DFT results

Au4La3 (R-3, no. 148), (14-50) slab; the study of adsorption in HSE06 (starting from r²SCAN's structures); adsorption energy of O by HSE06: -2.204 eV